First-principles data

crystal  symmetry  theory  result
Cs2RuCl4Br2  I4/mmm  DFT (LDA)  unit cell volume (18 atoms) 491.0 Å³; volume per atom 27.28 Å³
orthorhombic CuInSiS4  Cmcm, no. 63  r²SCAN+rVV10  unit-cell volume (28 atoms) 548.8 Å³; volume per atom 19.60 Å³
trigonal Ge2SbScTe5  P3m1, no. 156  rev-vdW-DF2  unit cell volume (Z = 1) 262.3 Å³; volume per atom 29.15 Å³
cubic LuIr2Al  Fm-3m, no. 225  DFT-r2SCAN  unit cell volume (16 atoms) 255.8 Å³
monoclinic CsAuTe2Se  C2/c, no. 15  DFT-r2SCAN  cell volume V 757.4 Å³; number of formula units Z 4; volume per atom 37.87 Å³
rhombohedral In3AlO6  R-3, no. 148  MACE-MPA-0 (machine-learned potential)  unit-cell volume (hexagonal axes, 60 atoms) 734.6 Å³
zircon-type ZrSiO4  -  DFT-PBE  unit cell volume 268.6 Å³; number of atoms in the cell 24
beta-WB  Cmcm  DFT-r2SCAN  volume of the conventional unit cell 82.72 Å³; number of atoms in the cell 8
monoclinic Zr2Ti2GaAl3  P2/m, no. 10  MACE-MPA-0 (machine-learned potential)  unit cell volume 141.1 Å³; number of atoms in the cell 8
trigonal In6AsN5  P31m, no. 157  DFT (LDA)  unit cell volume (Z = 1) 203.2 Å³; volume per atom 16.93 Å³
tetragonal NbCo2Al  P4/mmm, no. 123  SevenNet-0 (machine-learned potential)  volume of the unit cell 52.45 Å³; number of atoms in the cell 4
monoclinic MgGeAl2In2O8  Cm, no. 8  DFT-PBEsol  volume of the unit cell 319.8 Å³; number of atoms in the cell 28
orthorhombic SiGe9  Imm2, no. 44  DFT (LDA)  conventional cell volume 450.2 Å³; number of atoms in the cell 20
alpha-GeSe  Pnma  DFT (LDA)  unit cell volume 171.2 Å³; number of atoms in the cell 8
tetragonal Pb4CdS5  I4/m, no. 87  DFT-PBEsol  volume of the conventional unit cell (Z = 2) 490.9 Å³
tetragonal Ni4Rh  I4/m, no. 87  optPBE-vdW  unit-cell volume (10 atoms) 117.7 Å³
orthorhombic CsAuHgTe2  Cmme, no. 67  DFT-HSE06  unit cell volume 780.4 Å³; number of formula units Z 4
Al2PSb  R3m  LAK  unit cell volume (hexagonal axes) 305.4 Å³; number of formula units Z 3
orthorhombic Nb2RuIr3  Cmmm, no. 65  DFT-r2SCAN  volume of the unit cell 181.7 Å³; number of formula units Z 2
rhombohedral AgAl4  R-3m, no. 166  DFT-r2SCAN  cell volume (hexagonal axes, 15 atoms) 242.7 Å³; volume per atom 16.18 Å³
orthorhombic Au2AgCu  Immm, no. 71  SevenNet-0 (machine-learned potential)  volume of the conventional unit cell (Z = 2) 132.6 Å³; volume per atom 16.58 Å³
orthorhombic TiMo3Si2  Fmm2, no. 42  vdW-DF3-opt1  cell volume 347.9 Å³; number of formula units Z 4
tetragonal Pb2Mg3As2O2  I4/mmm, no. 139  DFT-PBEsol  unit cell volume (Z = 2) 328.5 Å³
rhombohedral NbTiCSi  R3m, no. 160  PET-MAD-S 1.6 (machine-learned potential)  unit cell volume (hexagonal axes) 161.5 Å³; number of atoms in the cell 12
NiAs-type CrTe  P6_3/mmc, no. 194  DFT-r2SCAN  unit cell volume 95.04 Å³; number of formula units Z 2
orthorhombic Sc6S2OSe6  Imm2, no. 44  SevenNet-0 (machine-learned potential)  cell volume 974.0 Å³; number of formula units Z 2
orthorhombic SbSeI  Pnma, no. 62  PBE+D3(BJ)  volume of the conventional unit cell (12 atoms) 368.4 Å³
tetragonal TiWCu  P4/nmm, no. 129  DFT-PBEsol  cell volume 85.85 Å³; number of formula units Z 2
trigonal Ba2PdGe6  P-3m1, no. 164  DFT-r2SCAN  conventional cell volume 218.6 Å³; number of atoms in the cell 9; volume per atom 24.29 Å³
trigonal Zr7C6Bi2  P-3m1, no. 164  DFT-r2SCAN  unit cell volume (Z = 1) 246.3 Å³
Sr4BiPO  I4mm  r²SCAN+rVV10  unit cell volume (Z = 2) 405.9 Å³
monoclinic HgS  C2/c, no. 15  r²SCAN+rVV10  conventional cell volume 194.6 Å³; number of formula units Z 4